First-principles data

HSE06 with spin–orbit coupling predicts that an Al0.1875Ga0.8125As0.75Sb0.25/GaAs heterostructure on GaAs(001) has an electron barrier from the first layer into the second of -0.176 eV, a hole barrier from the first layer into the second of 0.290 eV, a theoretical first layer's gap of 1.190 eV and a theoretical second layer's gap of 1.304 eV.